First-principles data

r2SCAN+U run on Rb7Na4LiCe4F24 in P1 (remark: the magnetic order is undecided) finished: magnetic moment = 4.0 μB per formula unit
r2SCAN run on Rb3OF in C2/c finished: magnetic moment = 0.00 μB per formula unit
r2SCAN run on MgNpRuO6 in Pmmn (remark: the magnetic order is undecided) finished: magnetic moment = 0.56 μB per formula unit
r2SCAN run on Be4 Fe1 Zn1 in F4̄3m finished: magnetic moment = 0.00 μB per formula unit